Computed values

Formula & Symmetry & Functional & Result \\
\hline
PdAu₈Zn₂ & C2/m, No. 12 & DFT-r2SCAN & mean Bader charge (Pd) 0.06 e; mean Bader charge (Au) -0.18 e; mean Bader charge (Zn) 0.70 e \\
BaCu₂SnS₄ & C2, No. 5 & DFT-r2SCAN & mean Bader charge (Ba) 1.53 e; mean Bader charge (Cu) 0.46 e; mean Bader charge (Sn) 1.54 e; mean Bader charge (S) -1.00 e \\
Ca₆N₃I₂Cl & P-3m1, No. 164 & DFT-r2SCAN & mean Bader charge (Ca) 1.44 e; mean Bader charge (N) -2.04 e; mean Bader charge (I) -0.82 e; mean Bader charge (Cl) -0.88 e \\
Cs₂BiCu₃F₁₂ & R-3m, No. 166 & r²SCAN+U & mean Bader charge (Cs) 0.95 e; mean Bader charge (Bi) 2.50 e; mean Bader charge (Cu) 1.47 e; mean Bader charge (F) -0.73 e \\
SrIrIn & C2/m, No. 12 & DFT-r2SCAN & mean Bader charge (Sr) 1.35 e; mean Bader charge (Ir) -1.36 e; mean Bader charge (In) 0.01 e \\
PtBrCl3 & Cc & r²SCAN+rVV10 & mean Bader charge (Pt) 0.96 e; mean Bader charge (Br) -0.15 e; mean Bader charge (Cl) -0.27 e \\
ZrNiP & P6₃/mmc, No. 194 & DFT-r2SCAN & mean Bader charge (Zr) 1.74 e; mean Bader charge (Ni) -0.58 e; mean Bader charge (P) -1.16 e \\
LiPbYCl₆ & P-31c, No. 163 & r²SCAN+rVV10 & mean Bader charge (Li) 0.91 e; mean Bader charge (Pb) 1.39 e; mean Bader charge (Y) 2.19 e; mean Bader charge (Cl) -0.75 e \\
Ti₄MnN₂ & Cmcm, No. 63 & DFT-r2SCAN & mean Bader charge (Ti) 1.35 e; mean Bader charge (Mn) -1.70 e; mean Bader charge (N) -1.85 e \\
Sr₂PdZn₃Ge₄ & P-4m2, No. 115 & DFT-r2SCAN & mean Bader charge (Sr) 1.39 e; mean Bader charge (Pd) -0.65 e; mean Bader charge (Zn) 0.03 e; mean Bader charge (Ge) -0.55 e \\
Hf₄RhGa₃ & Pmm2, No. 25 & DFT-r2SCAN & mean Bader charge (Hf) 1.45 e; mean Bader charge (Rh) -1.90 e; mean Bader charge (Ga) -1.30 e \\
RhZn₂Al₆ & P-62m, No. 189 & DFT-r2SCAN & mean Bader charge (Rh) -3.82 e; mean Bader charge (Zn) -1.67 e; mean Bader charge (Al) 1.19 e \\
ScAg6Al6 & Immm & DFT-r2SCAN & mean Bader charge (Sc) 1.57 e; mean Bader charge (Ag) -1.05 e; mean Bader charge (Al) 0.79 e \\
alpha-BeSO₄ & - & DFT-r2SCAN & mean Bader charge (Be) 1.78 e; mean Bader charge (S) 4.17 e; mean Bader charge (O) -1.49 e \\
La₅Ga₂Te & I4/mcm, No. 140 & DFT-r2SCAN & mean Bader charge (La) 1.00 e; mean Bader charge (Ga) -1.74 e; mean Bader charge (Te) -1.53 e \\
PdPtSi & Pnma, No. 62 & DFT-r2SCAN & mean Bader charge (Pd) -0.12 e; mean Bader charge (Pt) -1.21 e; mean Bader charge (Si) 1.33 e \\